crystal; space group; case; method; remark; result
Zn₄SSe₃; P3m1; pressurized to 6 GPa; Stillinger-Weber (force field); -; frequency of the lowest Γ-point optical mode (negative values denote imaginary frequencies) 60.11 cm⁻¹
InGa₃AsBi₃; Amm2; (001) biaxial strain, ε = -0.5%; MACE-MPA-0+D3(BJ) (machine-learned potential); -; frequency of the lowest Γ-point optical mode (negative values denote imaginary frequencies) 32.30 cm⁻¹
Ga₆AlN₇; R3m; -; r²SCAN; -; "frequency of the lowest Γ-point optical mode (negative values denote imaginary frequencies) 69.33 cm⁻¹; average lattice thermal conductivity at 300 K 128.6 W/m-K; lattice thermal conductivity κ⊥ (normal to c) at 300 K 146.3 W/m-K; κph ∥ c at 300 K 93.05 W/m-K; average lattice thermal conductivity of the isotopically pure crystal at 300 K 150.8 W/m-K"
CdHg₃Zn₄Se₈; P3m1; -; Stillinger-Weber (force field); -; frequency of the lowest Γ-point optical mode (negative values denote imaginary frequencies) 19.40 cm⁻¹
Cd₅STe₄; I-4; -; r²SCAN; -; frequency of the lowest Γ-point optical mode (negative values denote imaginary frequencies) 41.31 cm⁻¹
Zn2CdHgS3Se; Pm; +1.2% biaxial strain in the (001) plane; PET-OMAD-S (machine-learned potential); -; frequency of the lowest Γ-point optical mode (negative values denote imaginary frequencies) 28.21 cm⁻¹
InAl₂Sb₃; I-4m2; -; GGA-PBEsol; -; frequency of the lowest Γ-point optical mode (negative values denote imaginary frequencies) 44.70 cm⁻¹
VWMo₂Si₈; Pmmm; -; GGA-PBEsol; -; "frequency of the lowest Γ-point optical mode (negative values denote imaginary frequencies) 161.2 cm⁻¹; total EPC strength λ 0.212; conduction-electron mean free path at 300 K 9.496 nm"
AgHg₂GaS₄; I-42m; (001) biaxial strain, ε = +1%; PET-OMat-S (machine-learned potential); -; frequency of the lowest Γ-point optical mode (negative values denote imaginary frequencies) 28.49 cm⁻¹
MgIrSb; F-43m; -; GGA-PBEsol; -; frequency of the lowest Γ-point optical mode (negative values denote imaginary frequencies) 153.5 cm⁻¹
Ru₂CoNi₂Al₅; P4mm; -; MACE-MPA-0 (machine-learned potential); -; frequency of the lowest Γ-point optical mode (negative values denote imaginary frequencies) 79.67 cm⁻¹
YCd₂BiO₆; R3; -; HISS; -; frequency of the lowest Γ-point optical mode (negative values denote imaginary frequencies) 94.41 cm⁻¹
Sc₂InAl₂N₅; R-3m; -; PET-OMAD-S (machine-learned potential); -; "frequency of the lowest Γ-point optical mode (negative values denote imaginary frequencies) 100.9 cm⁻¹; average lattice thermal conductivity at 300 K 10.21 W/m-K; lattice thermal conductivity κ⊥ (normal to c) at 300 K 11.96 W/m-K; κph ∥ c at 300 K 6.735 W/m-K; average lattice thermal conductivity of the isotopically pure crystal at 300 K 10.22 W/m-K"
PdIn2; Fm-3m; -; r²SCAN; -; "frequency of the lowest Γ-point optical mode (negative values denote imaginary frequencies) 128.4 cm⁻¹; total EPC strength λ 0.354; conduction-electron mean free path at 300 K 15.96 nm"
NbIrGe; P-6m2; -; GGA-PBEsol; -; "frequency of the lowest Γ-point optical mode (negative values denote imaginary frequencies) 108.4 cm⁻¹; ρph(300 K) in the ab plane 20.12 μΩ-cm; phonon-limited electrical resistivity ρc at 300 K 30.05 μΩ-cm; total EPC strength λ 0.290; conduction-electron mean free path at 300 K 10.53 nm"
VSb₂; I4/mcm; (110) biaxial strain, ε = -3%; HSE; -; frequency of the lowest Γ-point optical mode (negative values denote imaginary frequencies) 128.9 cm⁻¹
ScAg₃As₂O₈; C2/m; +1% [010] uniaxial strain; GGA-PBEsol; -; frequency of the lowest Γ-point optical mode (negative values denote imaginary frequencies) -25.35 cm⁻¹
Fe₂Pd₈Al; C2/m; -; EAM (force field); -; frequency of the lowest Γ-point optical mode (negative values denote imaginary frequencies) 84.35 cm⁻¹
1T-VTe₂; -; (0001) biaxial strain, ε = -3%; r2SCAN+D3(BJ); -; frequency of the lowest Γ-point optical mode (negative values denote imaginary frequencies) 67.01 cm⁻¹
Cr₂Pt₃; I4/mmm; constrained to the V₂Pt₃ lattice; r²SCAN; doubtful; frequency of the lowest Γ-point optical mode (negative values denote imaginary frequencies) 60.95 cm⁻¹
MgGeF₆; Fm-3m; -; GGA-PBEsol; -; "frequency of the lowest Γ-point optical mode (negative values denote imaginary frequencies) -52.39 cm⁻¹; mean clamped-ion dielectric constant 1.959; orientationally averaged refractive index in the long-wavelength limit 1.399; signed birefringence (nε − nω) 0.000"
Y₂ZnPt₃; R-3m; constrained to the Y₂ZnNi₃ lattice; r²SCAN; -; frequency of the lowest Γ-point optical mode (negative values denote imaginary frequencies) 52.28 cm⁻¹
BaCaZr₂O₆; Imm2; -; r²SCAN; -; "frequency of the lowest Γ-point optical mode (negative values denote imaginary frequencies) -68.87 cm⁻¹; mean clamped-ion dielectric constant 4.389; orientationally averaged refractive index in the long-wavelength limit 2.095"
InBi; P63mc; -; GGA-PBEsol; -; frequency of the lowest Γ-point optical mode (negative values denote imaginary frequencies) 18.21 cm⁻¹